First-principles data

At the r2SCAN+rVV10 level, monoclinic C17H15BrOS [P21] shows a CBM effective mass of 12.00 m₀.
At the r2SCAN+rVV10 level, TaC(100)/GaAs(110) shows a minimum distance across the interface d_min of 2.73 angstrom and a dipole potential step across the interface of -1.08 eV.
According to r2SCAN+U, Cd2FeIrO6 [P21/c] has an Ir–O nearest-neighbor distance of 1.93 angstrom, a Fe–O nearest-neighbor distance of 1.99 angstrom and a Cd–O nearest-neighbor distance of 2.23 angstrom.
According to HISS, a neutral strontium-on-scandium antisite defect in monoclinic Sr2ScZrO6 [P21/c] (40 atoms/cell) has an electronic density of states near the Fermi level (within about 0.4 eV) of 0.517 states/eV per atom.